formula; space group; method; result; observed
kesterite copper zinc tin sulphide; -; Boltzmann equation in r2SCAN; "r2SCAN BTE coherent share of κ_lat at 300 K 1.00 %; κL,max/κL,min at 300 K (r2SCAN, BTE) 1.03; 300 K lattice thermal conductivity (LTC) in the lowest-κ direction from r2SCAN Boltzmann transport calculations 9.29 W/m-K; average relative linewidth ⟨Γ/ω⟩ at 300 K from the r2SCAN phonon Boltzmann equation 2.10 %; r²SCAN-calculated mean κph at 300 K 9.38 W/m-K"; thermal conductivity = 4.72 W/(m K) (300 K)
MgBe2Te3; Cc; Boltzmann equation in r2SCAN; "r2SCAN BTE coherent share of κ_lat at 300 K 0.77 %; κL,max/κL,min at 300 K (r2SCAN, BTE) 1.08; minimum over directions of the r2SCAN lattice thermal conductivity (LTC) at 300 K 14.65 W/m-K; average relative linewidth ⟨Γ/ω⟩ at 300 K from the r2SCAN phonon Boltzmann equation 0.57 %; direction-averaged lattice contribution to the thermal conductivity at 300 K from Boltzmann transport theory at the r2SCAN level 15.30 W/m-K"; -